Simulation summary

DFT (r2SCAN) predicts that Hf2Cu2Zn [P4/mbm] has a volume-normalised absorption cross-section of a small spherical particle in water over 400–700 nm of 16 μm²/μm³ and a volume-normalised absorption cross-section of a small spherical particle in water over 700–1350 nm of 5.1 μm²/μm³. r2SCAN+rVV10 gives Bi2SnMg6 [Immm] a volume-normalised absorption cross-section of a small spherical particle in water over 400–700 nm of 11 μm²/μm³ and a volume-normalised absorption cross-section of a small spherical particle in water over 700–1350 nm of 6.9 μm²/μm³. DFT (r2SCAN) predicts that Bi2YBa3O9 [P-3m1] has a volume-normalised absorption cross-section of a small spherical particle in water over 400–700 nm of 7.3 μm²/μm³ and a volume-normalised absorption cross-section of a small spherical particle in water over 700–1350 nm of 2.5 μm²/μm³. DFT (r2SCAN) gives Ga3Pd4La2 [Cmce] a volume-normalised absorption cross-section of a small spherical particle in water over 400–700 nm of 18 μm²/μm³ and a volume-normalised absorption cross-section of a small spherical particle in water over 700–1350 nm of 5.5 μm²/μm³. DFT (r2SCAN) gives Y2PtZn [Amm2] a volume-normalised absorption cross-section of a small spherical particle in water over 400–700 nm of 28 μm²/μm³ and a volume-normalised absorption cross-section of a small spherical particle in water over 700–1350 nm of 5.0 μm²/μm³. DFT (r2SCAN) predicts that Ir3RhCa2As4 [P-4m2] has a volume-normalised absorption cross-section of a small spherical particle in water over 400–700 nm of 22 μm²/μm³ and a volume-normalised absorption cross-section of a small spherical particle in water over 700–1350 nm of 6.2 μm²/μm³. DFT (r2SCAN) predicts that AlMg3Ba4 [P4/mmm] has a volume-normalised absorption cross-section of a small spherical particle in water over 400–700 nm of 29 μm²/μm³ and a volume-normalised absorption cross-section of a small spherical particle in water over 700–1350 nm of 9.7 μm²/μm³. DFT (r2SCAN) predicts that HfTaCN [R3m] has a volume-normalised absorption cross-section of a small spherical particle in water over 400–700 nm of 38 μm²/μm³ and a volume-normalised absorption cross-section of a small spherical particle in water over 700–1350 nm of 3.1 μm²/μm³. DFT (r2SCAN) predicts that α-divanadium carbide has a volume-normalised absorption cross-section of a small spherical particle in water over 400–700 nm of 12 μm²/μm³ and a volume-normalised absorption cross-section of a small spherical particle in water over 700–1350 nm of 3.9 μm²/μm³. DFT (r2SCAN) predicts that In9Sc2Y [P4/mmm] has a volume-normalised absorption cross-section of a small spherical particle in water over 400–700 nm of 14 μm²/μm³ and a volume-normalised absorption cross-section of a small spherical particle in water over 700–1350 nm of 3.4 μm²/μm³. r2SCAN+rVV10 predicts that CsInO [Cmce] has a volume-normalised absorption cross-section of a small spherical particle in water over 400–700 nm of 25 μm²/μm³ and a volume-normalised absorption cross-section of a small spherical particle in water over 700–1350 nm of 3.4 μm²/μm³. DFT (r2SCAN) gives Zn3Ni2 [P4/mmm] a volume-normalised absorption cross-section of a small spherical particle in water over 400–700 nm of 23 μm²/μm³ and a volume-normalised absorption cross-section of a small spherical particle in water over 700–1350 nm of 4.6 μm²/μm³. DFT (r2SCAN) predicts that Eu2Li [I4/mmm] has a volume-normalised absorption cross-section of a small spherical particle in water over 400–700 nm of 36 μm²/μm³ and a volume-normalised absorption cross-section of a small spherical particle in water over 700–1350 nm of 7.6 μm²/μm³. DFT (r2SCAN) predicts that La2Sn [Pnma] has a volume-normalised absorption cross-section of a small spherical particle in water over 400–700 nm of 16 μm²/μm³ and a volume-normalised absorption cross-section of a small spherical particle in water over 700–1350 nm of 5.2 μm²/μm³. DFT (r2SCAN) gives SnAl2Ga3Ba5 [P-6m2] a volume-normalised absorption cross-section of a small spherical particle in water over 400–700 nm of 14 μm²/μm³ and a volume-normalised absorption cross-section of a small spherical particle in water over 700–1350 nm of 4.3 μm²/μm³. DFT (r2SCAN) predicts that Ga4Pd4La3 [Immm] has a volume-normalised absorption cross-section of a small spherical particle in water over 400–700 nm of 26 μm²/μm³ and a volume-normalised absorption cross-section of a small spherical particle in water over 700–1350 nm of 6.0 μm²/μm³.